Computed values

Calculations on double perovskite Cs2TlAgBr6 with r2SCAN-L yield a conventional cell volume (40 atoms) of 1394 Å³ and a volume per atom of 34.85 Å³.
Calculations on tetragonal Nb5W2 (space group I4/mmm) with PBEsol yield a unit cell volume of 236.0 Å³ and a number of atoms in the cell of 14.
With r2SCAN, we obtain for hexagonal CaBeGe (space group P6_3/mmc) a volume of the conventional unit cell of 233.2 Å³ and a number of atoms in the cell of 12.
With r2SCAN+U, we obtain for hexagonal AgCuF3 (space group P6_3/mmc) a unit-cell volume of 139.6 Å³ and a number of formula units Z of 2.
Calculations on cubic LuIn3 (space group Pm-3m) with PBE yield a conventional cell volume of 98.12 Å³ and a number of atoms in the cell of 4.
With r2SCAN, we obtain for LaAc4N5 (space group I4) a volume of the conventional unit cell of 417.8 Å³ and a number of formula units Z of 2.
Calculations on trigonal Hf2CN (space group P-3m1) with r2SCAN yield a volume of the unit cell (4 atoms) of 48.38 Å³ and a volume per atom of 12.09 Å³.
With optB88-vdW, we obtain for β-HgS (space group F-43m) a unit cell volume (8 atoms) of 218.5 Å³.
With HSE06+D3, we obtain for vulcanite CuTe (space group Pmmn) a conventional cell volume (4 atoms) of 81.92 Å³ and a volume per atom of 20.48 Å³.
Calculations on CdI2-type hafnium ditelluride with MS2 yield a cell volume (3 atoms) of 89.94 Å³.
Calculations on monoclinic Ag3Pt2Cu3 (space group C2/m) with EAM (force field) yield a unit cell volume of 229.6 Å³ and a number of atoms in the cell of 16.
With r2SCAN, we obtain for monoclinic KTaSiO5 (space group C2/c) a volume of the conventional unit cell of 417.0 Å³ and a number of atoms in the cell of 32.
Calculations on monoclinic NiCuAl (space group Cm) with PBE yield a volume of the conventional unit cell of 148.3 Å³ and a number of atoms in the cell of 12.
With r2SCAN, we obtain for monoclinic Ba3Ag3Ga (space group C2/m) a unit cell volume (28 atoms) of 924.0 Å³.
Calculations on D022 titanium trialuminide with AM05 yield a unit-cell volume (8 atoms) of 124.4 Å³.
Calculations on cubic perovskite magnesium metastannate with PET-OMat-S (machine-learned potential) yield a volume of the conventional unit cell of 65.27 Å³ and a number of formula units Z of 1.
Calculations on Zn2STe (space group P-4m2) with Stillinger-Weber (force field) yield a volume of the conventional unit cell of 96.91 Å³ and a number of atoms in the cell of 4.
Calculations on trigonal PdAuAl2 (space group P-3m1) with LDA yield a unit cell volume of 67.49 Å³ and a number of formula units Z of 1.
Calculations on orthorhombic HfCrSi (space group Pnma) with PBE yield a unit cell volume of 182.0 Å³ and a number of formula units Z of 4.
With LAK, we obtain for orthorhombic PbSiO4 (space group C222_1) (remark: doubtful: it relaxed to a cell whose proportions differ from the given one's by over 8%) a unit cell volume (Z = 4) of 350.6 Å³.
Calculations on cubic BaTiO3 (space group Pm-3m) with PBE yield a unit cell volume (Z = 1) of 64.77 Å³.
Calculations on trigonal CaInFeF6 (space group P312) with SevenNet-l3i5 (machine-learned potential) yield a cell volume V of 165.6 Å³ and a number of atoms in the cell of 9.
Calculations on monoclinic ordered MoS1.5Se0.5 (space group P2_1/m) with optB88-vdW yield a cell volume V (12 atoms) of 232.2 Å³.
With SCAN+rVV10, we obtain for rhombohedral Pd5Si (space group R32) a unit cell volume (hexagonal axes, 18 atoms) of 254.5 Å³.
Calculations on rock salt beryllium telluride with HSE06 yield a volume of the conventional unit cell of 151.4 Å³ and a number of atoms in the cell of 8.
With PET-MAD-S 1.6+D3(BJ) (machine-learned potential), we obtain for tetragonal MgHgS2 (space group P-4m2) a conventional cell volume of 95.75 Å³, a number of formula units Z of 1 and a volume per atom of 23.94 Å³.
Calculations on monoclinic AgLiH2O2 (space group Pm) with PET-OMat-S (machine-learned potential) yield a unit cell volume of 67.67 Å³, a number of atoms in the cell of 6 and a volume per atom of 11.28 Å³.
Calculations on cubic SiTi (space group Fm-3m) with r2SCAN yield a cell volume V (8 atoms) of 131.8 Å³.
Calculations on orthorhombic KHg2Cl5 (space group Cmcm) with r2SCAN+rVV10 yield a unit cell volume (Z = 4) of 992.3 Å³ and a volume per atom of 31.01 Å³.
With r2SCANh, we obtain for tetragonal LaBi2O4Cl (space group P4/mmm) a conventional cell volume (8 atoms) of 142.1 Å³.
With r2SCAN, we obtain for tetragonal VMo3Cu4Al4 (space group I4mm) a unit cell volume (24 atoms) of 332.8 Å³.
Calculations on trigonal Ag2HfP2 (space group P-3m1) with PBEsol yield a cell volume V of 88.24 Å³ and a number of atoms in the cell of 5.